Ag2Sc (I4/mmm) | DFT-PBE | conventional cell volume (6 atoms): 114.1 Å³
B4Fe6YZr (Pmmm) | DFT-r2SCAN | conventional cell volume: 132.8 Å³ | number of atoms in the cell: 12 | volume per atom: 11.07 Å³
BeCd3Te4 (Amm2) | DFT-HSE06 | conventional cell volume (16 atoms): 508.3 Å³
C8Hf2Nb2Ta3Ti (P1) | DFT-PBEsol | conventional cell volume: 178.0 Å³ | number of formula units Z: 1
Y3Mg3CuAu2 (P-62m) | DFT-r2SCAN | conventional cell volume: 200.0 Å³ | number of atoms in the cell: 9 | volume per atom: 22.22 Å³
Bi12NiO20 (I23) | DFT-r2SCAN | conventional cell volume: 1054 Å³ | number of formula units Z: 2 | volume per atom: 15.97 Å³
AgAl2Cs5Ni2O10 (Fmm2) | r2SCAN+U | conventional cell volume: 1790 Å³ | number of formula units Z: 4
C24H16Cu4N30 (P-1) | r2SCAN+rVV10 | conventional cell volume: 794.0 Å³ | number of formula units Z: 1
HfSe6VZr (P3m1) | DFT-PBEsol | conventional cell volume: 199.8 Å³ | number of formula units Z: 1
IrNRe3 (P-6m2) | DFT-r2SCAN | conventional cell volume: 126.0 Å³ | number of formula units Z: 2 | volume per atom: 12.60 Å³
Cd2TeSe (P-4m2) | DFT (LDA) | conventional cell volume: 120.8 Å³ | number of atoms in the cell: 4
AlAs4GaIn2 (P-42m) | r2SCAN+rVV10 | conventional cell volume: 202.2 Å³ | number of formula units Z: 1